DFT results

[r2SCAN+rVV10] Fr2NaAmI6 (Fm-3m): highest NQR line (I) = 61.5 MHz